Computed values

Crystal; Symmetry; Theory; Remark; Result
Ir1 Si1 Zr1; Pnma; optB88-vdW; -; "unit cell volume (Z = 4) 197.0 Å³; volume per atom 16.41 Å³"
alpha-VIr; -; PET-OMATPES (a learned potential that was trained on r2SCAN), at its own relaxed structure and not DFT's; -; "unit cell volume (8 atoms) 109.1 Å³; volume per atom 13.64 Å³"
filled skutterudite BaOs₄P₁₂; -; PBE; -; unit cell volume (Z = 2) 546.7 Å³
CsNiF₃ (caesium nickel fluoride); Pm3̄m; MACE-MPA-0 (machine-learned potential); not the ground state; unit cell volume (Z = 1) 76.86 Å³
Sn2C5Si; Pmm2; r2SCAN; -; "unit cell volume 104.4 Å³; number of atoms in the cell 8"
As1 B4 Ga1 Sb4; Cm; PBEsol; -; unit cell volume (20 atoms) 374.4 Å³
Al1 Pd2 Sc1; P6₃/mmc; r2SCAN; -; "unit cell volume (Z = 2) 135.8 Å³; volume per atom 16.98 Å³"
filled β-cristobalite-type CsTaN2; Fd-3m; PET-OMat-S (machine-learned potential); -; "unit cell volume 719.6 Å³; number of atoms in the cell 32; volume per atom 22.49 Å³"
Gd2 I2 P1; P3̄m1; r2SCAN+rVV10; -; unit cell volume (Z = 1) 156.2 Å³
Br6 Cs2 Na1 Sb1; Fm3̄m; PET-MAD-S 1.6+D3(BJ) (machine-learned potential); -; unit cell volume (40 atoms) 1427 Å³
C₁₇H₁₅N₂O₃P; P1̄; r2SCAN+rVV10; -; "unit cell volume 723.5 Å³; number of formula units Z 2"
F4 In2 Pb1; I4/mmm; r2SCAN+rVV10; -; "unit cell volume 257.5 Å³; number of atoms in the cell 14"
N1 Nb2 Zr1; P4/nmm; r2SCAN; -; unit cell volume (Z = 2) 123.1 Å³
MnPtNi6; P4/mmm; PBEsol; -; unit cell volume (8 atoms) 89.90 Å³
V9 Zr1; P6̄m2; AM05; -; unit cell volume (10 atoms) 142.6 Å³
Cu2FeCl4; I-42m; HSE03; -; "unit cell volume (14 atoms) 330.8 Å³; volume per atom 23.63 Å³"
Al2 Ca1; Imma; r2SCAN; -; unit cell volume (12 atoms) 271.3 Å³
C1 Mo1 N1 Ti3; Imm2; PBEsol; -; "unit cell volume 150.3 Å³; number of formula units Z 2"
Fe21 O40 Ti9; P1; r2SCAN+U; -; unit cell volume (Z = 1) 775.6 Å³
LiCl; P63mc; OFR2; -; "unit cell volume 78.70 Å³; number of formula units Z 2; volume per atom 19.68 Å³"
Ag1 Ba6 Rh2; P3̄1m; r2SCAN; -; "unit cell volume (Z = 1) 403.7 Å³; volume per atom 44.85 Å³"
Fe2SiO4F; C2/c; PBE+U; -; unit cell volume (32 atoms) 391.0 Å³
C₄H₄FN₃O; P2₁/c; r2SCAN+rVV10; -; "unit cell volume (52 atoms) 470.6 Å³; volume per atom 9.050 Å³"
C2 Hf1 Nb1; P4/mmm; PBE+rVV10L; -; "unit cell volume 47.49 Å³; number of formula units Z 1"
KAgH2O2; Pma2; PBEsol; -; "unit cell volume (12 atoms) 142.9 Å³; volume per atom 11.91 Å³"
Ca2Ni3RuGe4; P-4m2; r2SCAN; -; unit cell volume (10 atoms) 164.1 Å³
RhCu; Amm2; optB86b-vdW; -; "unit cell volume (12 atoms) 154.8 Å³; volume per atom 12.90 Å³"
Hf3Sn; P63/mmc; r2SCAN+rVV10; -; unit cell volume (Z = 2) 169.8 Å³
RbSe3; P-1; PBEsol; doubtful: it relaxed to a cell whose proportions differ from the given one's by over 8%; "unit cell volume 497.8 Å³; number of atoms in the cell 16; volume per atom 31.11 Å³"
Cs2 I1 N3; P4/mbm; SevenNet-l3i5 (machine-learned potential); -; "unit cell volume 380.9 Å³; number of atoms in the cell 12"
As4 Ni6 Y1; P6̄m2; r2SCAN; -; unit cell volume (Z = 1) 150.7 Å³
KAg2CuO2; I4/mmm; r2SCAN; -; "unit cell volume 198.6 Å³; number of formula units Z 2"